Simulation summary

According to PBE, TaWTe4 (Pmn21) has a cell volume V of 332.4 Å³, a number of formula units Z of 2 and a volume per atom of 27.70 Å³.
According to r²SCAN, CaYPd₄Au₂ (P4/mmm, No. 123) has a conventional cell volume (8 atoms) of 141.4 Å³ and a volume per atom of 17.67 Å³.
According to LDA, Mg5Se2Te3 (I-4m2) has a unit-cell volume (20 atoms) of 600.2 Å³.
According to HISS+SOC, LiLuPdSn (F-43m, No. 216) has a unit cell volume (Z = 4) of 289.8 Å³ and a volume per atom of 18.11 Å³.
According to PET-OMat-S (machine-learned potential), Cs2MnHgF6 (Fm-3m) has a cell volume of 888.2 Å³, a number of atoms in the cell of 40 and a volume per atom of 22.21 Å³.
According to MACE-MPA-0 (machine-learned potential), Sr2CuTeO6 (I4/m) has a conventional cell volume of 262.5 Å³ and a number of atoms in the cell of 20.
At the PBEsol level, Ag₂CdGeS₄ (I-42m, No. 121) shows a cell volume V (16 atoms) of 356.6 Å³.
At the r²SCAN level, VGaSi2 (P42/mnm) shows a cell volume of 261.3 Å³ and a number of atoms in the cell of 16.
According to r²SCAN, Hf₂Ti₂N₃ (R-3m, No. 166) has a unit-cell volume (hexagonal axes) of 252.8 Å³, a number of atoms in the cell of 21 and a volume per atom of 12.04 Å³.
According to PBEsol, Zn4SnGeSi2O12 (R3) has a unit-cell volume (hexagonal axes) of 592.2 Å³ and a number of formula units Z of 3.
At the r²SCANh level, Pb8Ti15TcO39N (Pm) shows a unit cell volume of 844.8 Å³ and a number of atoms in the cell of 64.
According to r²SCAN, Hf₂ZrN (Cmmm, No. 65) has a unit cell volume (8 atoms) of 141.2 Å³.
According to r²SCAN, Sc₂O₃ (scandium oxide) (R-3, No. 148) has a unit cell volume (hexagonal axes, 30 atoms) of 372.3 Å³.
According to r²SCAN, 3C-silicon carbide (F-43m, No. 216) has a unit-cell volume of 83.17 Å³ and a number of formula units Z of 4.
At the r²SCAN level, Mn₆Ga₂Al (C2/m, No. 12) shows a unit cell volume of 264.3 Å³ and a number of formula units Z of 2.
At the r²SCAN+rVV10 level, RbCuMnTe₂ (Cmme, No. 67) shows a volume of the conventional unit cell (20 atoms) of 560.8 Å³.